| Crystal | Space group | Functional | E_f [eV atom⁻¹] |
|---|---|---|---|
| orthorhombic Na2Ga2GeSe6 | Fdd2 | r2SCAN+rVV10 | -0.8 |
| rhombohedral PdNi2Ge4 | R-3m | PBEsol | -0.3 |